When W2Se3S (space group P-6m2) is calculated with optB86b-vdW, the unit cell volume (12 atoms) is 249.8 Å³ and the volume per atom is 20.82 Å³.